Computed values

| formula | space group | case | theory | remark | result |
|---|---|---|---|---|---|
| BaAc2NpN5 | Immm | - | r2SCAN | - | volume 18.5 Å³/atom |
| YP (100) deposited on Cu$_2$WS$_4$ (001) | - | - | r2SCAN+rVV10 | this method failed a lab check: work of separation | work of separation 0.56 J/m² |
| RbClF | No. 139 | - | r2SCAN | - | lowest optical phonon at the zone centre (negative if imaginary) 43.93 cm⁻¹; mean electronic relative permittivity 2.526; long-wavelength refractive index (mean over directions) 1.589; birefringence (extraordinary less ordinary index) 0.419 |
| Ti$_6$VBi | No. 38 | - | r2SCAN | elastically unstable | density 6.31 g/cm³ |
| Ba$_2$Pt$_2$Ge | No. 15 | - | r2SCAN | - | mean Bader basin volume (Ba) 26.0 Å³; mean Bader basin volume (Pt) 26.7 Å³; mean Bader basin volume (Ge) 23.3 Å³ |
| Y$_2$CuS$_4$ | No. 14 | - | r2SCAN | - | nearest neighbours (S–S) 2.11 Å; nearest neighbours (Cu–S) 2.23 Å; nearest neighbours (Y–S) 2.72 Å |
| FeCoPBr | No. 25 | freestanding sheet, 3-layer | rev-vdW-DF2 | - | cleavage energy 0.52 J/m2 |
| Ni$_2$RhSn$_4$ | No. 166 | - | r2SCAN | - | interband ε2 (0.5 eV) 45; interband ε2 (0.75 eV) 39; interband ε2 (1 eV) 21; interband ε2 (1.25 eV) 20; interband ε2 (1.5 eV) 16; interband ε2 (2 eV) 18 |
| Cu$_{17}$Mg$_7$O$_{24}$ | No. 25 | - | r2SCAN shifted to the HSE06 gap | - | refractive index at long wavelengths 2.36; electronic permittivity 5.58; refractive index at 589 nm 2.53; birefringence at long wavelengths 0.744; birefringence at 589 nm 0.956; Abbe number 9.7 |
| BaAu2Bi2 | P21/m | - | r2SCAN+rVV10 | - | density 11.13 g/cm³; energy above competing phases -17 meV/atom; cohesive energy 3.56 eV/atom; states at Fermi level 0.32 per eV per atom |
| wurtzite-derived BeSiN$_2$ | - | - | r2SCAN+rVV10 | - | formation energy -1.46 eV/atom |
| Fe$_2$Al$_3$ | No. 139 | - | r2SCAN | metallic, and in good metals electrons carry most of the heat | bulk over shear modulus 1.23; longitudinal sound speed 7.08 km/s; transverse sound speed 4.42 km/s; mean sound speed 4.87 km/s; Debye temperature 626 K; minimum lattice thermal conductivity 1.7 W/(m K) |